{"compound": "Ag2HgGeTe4", "space_group": "#121", "method": "r2SCAN+rVV10", "Re(ε) at 633 nm": 7.0, "Im(ε) at 633 nm": 6.4}
{"compound": "CrCo2ZnN", "space_group": "#123", "method": "DFT (r2SCAN)", "Re(ε) at 633 nm": -1.4, "Im(ε) at 633 nm": 18}
{"compound": "SrTeSe2", "space_group": "#6", "method": "r2SCAN+rVV10", "Re(ε) at 633 nm": -0.66, "Im(ε) at 633 nm": 4.3}
{"compound": "Ca3Ag2In9", "space_group": "#71", "method": "DFT (r2SCAN)", "Re(ε) at 633 nm": -6.5, "Im(ε) at 633 nm": 28}
{"compound": "Sr3Au2Sn3", "space_group": "#63", "method": "DFT (r2SCAN)", "Re(ε) at 633 nm": 4.2, "Im(ε) at 633 nm": 18}
{"compound": "nickel germanide (NiGe)", "space_group": "#129", "method": "DFT (r2SCAN)", "Re(ε) at 633 nm": -4.2, "Im(ε) at 633 nm": 27}
{"compound": "ZrMoN", "space_group": "#129", "method": "DFT (r2SCAN)", "Re(ε) at 633 nm": 4.5, "Im(ε) at 633 nm": 13}
{"compound": "ThMn2Ge2", "space_group": "#139", "method": "DFT (r2SCAN)", "Re(ε) at 633 nm": 7.9, "Im(ε) at 633 nm": 22}
{"compound": "La6P5F", "space_group": "#12", "method": "r2SCAN+rVV10", "Re(ε) at 633 nm": 8.3, "Im(ε) at 633 nm": 4.8}
{"compound": "Y4RhPd2", "space_group": "R-3m", "method": "DFT (r2SCAN)", "Re(ε) at 633 nm": -3.8, "Im(ε) at 633 nm": 12}
{"compound": "RuO2F2", "space_group": "#92", "method": "DFT (r2SCAN)", "Re(ε) at 633 nm": 0.88, "Im(ε) at 633 nm": 5.6}
{"compound": "La2ZnGa", "space_group": "#123", "method": "DFT (r2SCAN)", "Re(ε) at 633 nm": -2.7, "Im(ε) at 633 nm": 22}
{"compound": "LiYCuIn", "space_group": "#216", "method": "DFT (r2SCAN)", "Re(ε) at 633 nm": 6.4, "Im(ε) at 633 nm": 15}
{"compound": "CaZnGa", "space_group": "#187", "method": "DFT (r2SCAN)", "Re(ε) at 633 nm": -9.3, "Im(ε) at 633 nm": 22}
{"compound": "MgHfAs2", "space_group": "R-3m", "method": "DFT (r2SCAN)", "Re(ε) at 633 nm": -4.0, "Im(ε) at 633 nm": 20}
{"compound": "Ca2LaAl6", "space_group": "#191", "method": "DFT (r2SCAN)", "Re(ε) at 633 nm": -1.8, "Im(ε) at 633 nm": 24}
{"compound": "SrIrCuGa", "space_group": "#160", "method": "DFT (r2SCAN)", "Re(ε) at 633 nm": -5.6, "Im(ε) at 633 nm": 11}
{"compound": "Ca4AgAl3", "space_group": "Pmm2", "method": "DFT (r2SCAN)", "Re(ε) at 633 nm": -8.3, "Im(ε) at 633 nm": 12}
{"compound": "Ir3Se8", "space_group": "#148", "method": "DFT (r2SCAN)", "Re(ε) at 633 nm": 20, "Im(ε) at 633 nm": 9.7}
{"compound": "Ca2Ir2InGe3", "space_group": "Cm", "method": "DFT (r2SCAN)", "Re(ε) at 633 nm": -0.66, "Im(ε) at 633 nm": 14}
{"compound": "Hf2ZrIr3", "space_group": "#65", "method": "DFT (r2SCAN)", "Re(ε) at 633 nm": -1.8, "Im(ε) at 633 nm": 16}
{"compound": "MgIrB", "space_group": "#187", "method": "DFT (r2SCAN)", "Re(ε) at 633 nm": -5.8, "Im(ε) at 633 nm": 3.6}
{"compound": "Sr2MgPd4Al3", "space_group": "#115", "method": "DFT (r2SCAN)", "Re(ε) at 633 nm": -12, "Im(ε) at 633 nm": 9.9}
{"compound": "Mg2PtZn", "space_group": "I-4m2", "method": "DFT (r2SCAN)", "Re(ε) at 633 nm": -6.9, "Im(ε) at 633 nm": 26}